Compound  Method  Remark  Result
scheelite-type HfGeO₄(001)/wurtz-stannite AgCd₂GaS₄(100) junction  r²SCAN+rVV10  -  ideal work of separation (W_sep) 0.509 J m⁻²; shortest interfacial contact distance 1.97 Å; interface dipole potential step ΔV 0.0641 eV
tetragonal SrGa₄(101)/tetragonal Pd₄Se(100) junction  r²SCAN+rVV10  -  ideal work of separation (W_sep) 3.48 J m⁻²; shortest interfacial contact distance 2.40 Å; contact potential -0.63 eV
I4/mmm WSi2(001) on Fm-3m TaN(100), fit 2  r²SCAN+rVV10  -  ideal work of separation (W_sep) 2.78 J m⁻²; shortest interfacial contact distance 2.54 Å; contact potential 1.45 eV
hexagonal NbN(101̄0)/antifluorite Na₂Te(110) junction  r²SCAN+rVV10  this method failed a lab check: work of separation  ideal work of separation (W_sep) 0.461 J m⁻²
cubic CaS(100)/cubic BaO(100) junction, coincidence cell 2  r²SCAN+rVV10  -  ideal work of separation (W_sep) 0.426 J m⁻²; shortest interfacial contact distance 2.24 Å; interface dipole potential step ΔV 1.20 eV
R-3m Al4C3(0001) on I4/mmm RbAgO(100)  r²SCAN+rVV10  -  ideal work of separation (W_sep) 0.57 J m⁻²; shortest interfacial contact distance 1.84 Å; interface dipole potential step ΔV 2.22 eV
tetragonal Y₂BiO₂(001)/hexagonal Nb₂AlC(0001) junction  r²SCAN+rVV10  -  ideal work of separation (W_sep) 3.24 J m⁻²; shortest interfacial contact distance 2.80 Å; contact potential 0.274 eV
trigonal ZrTe₂(0001)/monoclinic AlGa₃N₄(010) [wurtzite (11-20)] junction  r²SCAN+rVV10  this method failed a lab check: work of separation  ideal work of separation (W_sep) 0.354 J m⁻²
tetragonal Zn₃P₂(001)/rhombohedral NaYS₂(101̄4) junction  r²SCAN+rVV10  -  ideal work of separation (W_sep) 0.784 J m⁻²; shortest interfacial contact distance 2.35 Å; interface dipole potential step ΔV 1.42 eV
Im-3m K(110) on Pm-3m RuAl(110)  r²SCAN+rVV10  -  ideal work of separation (W_sep) 1.20 J m⁻²; shortest interfacial contact distance 2.98 Å; contact potential -2.37 eV
fcc Pt(110)/monoclinic SrNb₂O₆(010) junction, coincidence cell 2  r²SCAN+rVV10  this method failed a lab check: work of separation  ideal work of separation (W_sep) 1.46 J m⁻²
cubic LaAlO₃(110)/β-Ba₂TiO₄(101̄) junction  r²SCAN+rVV10  -  ideal work of separation (W_sep) 1.73 J m⁻²; shortest interfacial contact distance 1.81 Å; interface dipole potential step ΔV 1.96 eV
Pt(111) on Li2O(110) (antifluorite structure)  r²SCAN+rVV10  this method failed a lab check: a work of adhesion's change between two substrates  separation work 1.29 J m⁻²; W_adh (upper limit 2 × metal surface energy) 1.29 J m⁻²; θc 113 deg
orthorhombic Au₂O₃(010)/zinc-blende AlSb(110) junction  r²SCAN+rVV10  -  ideal work of separation (W_sep) 2.94 J m⁻²; shortest interfacial contact distance 1.71 Å; interface dipole potential step ΔV 1.92 eV
F-43m GaP(110) on F-43m ZnSe(110)  r²SCAN+rVV10  -  ideal work of separation (W_sep) 1.50 J m⁻²; shortest interfacial contact distance 2.33 Å; interface dipole potential step ΔV 0.0635 eV
I4/mmm MoSi2(001) on P63/mmc VP(10-10)  r²SCAN+rVV10  -  ideal work of separation (W_sep) 3.18 J m⁻²; shortest interfacial contact distance 2.50 Å; contact potential -0.263 eV
L10 MnPt(101)/hexagonal MoS₂(0001) junction  r²SCAN+rVV10  this method failed a lab check: work of separation  ideal work of separation (W_sep) 0.97 J m⁻²
cubic V₃Sb(100)/cubic ScN(100) junction  r²SCAN+rVV10  this method failed a lab check: work of separation  ideal work of separation (W_sep) 2.09 J m⁻²
β-Ag₂MoO₄(111)/hexagonal WS₂(0001) junction  r²SCAN+rVV10  -  ideal work of separation (W_sep) 0.582 J m⁻²; shortest interfacial contact distance 2.35 Å; interface dipole potential step ΔV 1.40 eV
cubic TlBr(110)/palmierite-type Ba₃P₂O₈(0001) junction  r²SCAN+rVV10  -  ideal work of separation (W_sep) 0.401 J m⁻²; shortest interfacial contact distance 2.71 Å; interface dipole potential step ΔV 1.46 eV
tetragonal Sn(110)/hexagonal GaN(101̄0) junction  r²SCAN+rVV10  this method failed a lab check: work of separation  ideal work of separation (W_sep) 1.42 J m⁻²
P63/mmc Hf(10-11) on F-43m AlSb(110)  r²SCAN+rVV10  this method failed a lab check: work of separation  ideal work of separation (W_sep) 2.30 J m⁻²
cubic RhSi(100)/zircon-type ZrSiO₄(110) junction  r²SCAN+rVV10  this method failed a lab check: work of separation  ideal work of separation (W_sep) 0.68 J m⁻²
trigonal CaCd₂Sb₂(101̄1)/cubic InSb(110) junction, coincidence cell 3  r²SCAN+rVV10  -  ideal work of separation (W_sep) 0.366 J m⁻²; shortest interfacial contact distance 2.72 Å; interface dipole potential step ΔV -0.492 eV
R-3m MgCN2(01-12) on R-3 NiTiO3(10-11)  r²SCAN+rVV10  -  ideal work of separation (W_sep) 0.93 J m⁻²; shortest interfacial contact distance 2.04 Å; interface dipole potential step ΔV -0.96 eV
rhombohedral Sb(0001)/trigonal Te(101̄0) junction  r²SCAN+rVV10  this method failed a lab check: work of separation  ideal work of separation (W_sep) 0.274 J m⁻²
zinc-blende ZnTe(100)/monoclinic GaTe(201̄) junction  r²SCAN+rVV10  -  ideal work of separation (W_sep) 0.206 J m⁻²; shortest interfacial contact distance 2.85 Å; interface dipole potential step ΔV 0.519 eV
Cu(001) on VC(001) (rock salt structure)  r²SCAN+rVV10  -  separation work 2.45 J m⁻²; W_adh (upper limit 2 × metal surface energy) 2.45 J m⁻²; θc 78 deg; film–substrate separation 1.98 Å
wolframite InNbO₄(010)/rhombohedral Ba₂PCl(0001) junction  r²SCAN+rVV10  -  ideal work of separation (W_sep) 0.602 J m⁻²; shortest interfacial contact distance 2.45 Å; interface dipole potential step ΔV -0.455 eV
cubic PtP₂(100)/hexagonal CuAlO₂(101̄0) junction  r²SCAN+rVV10  -  ideal work of separation (W_sep) 0.87 J m⁻²; shortest interfacial contact distance 1.65 Å; interface dipole potential step ΔV 1.61 eV
Fm-3m Pt(100) on Pbcn MgTe2O5(110)  r²SCAN+rVV10  this method failed a lab check: work of separation  ideal work of separation (W_sep) 0.99 J m⁻²
fcc Ag(111)/hexagonal ZnO(112̄0) junction  r²SCAN+rVV10  this method failed a lab check: work of separation  ideal work of separation (W_sep) 1.10 J m⁻²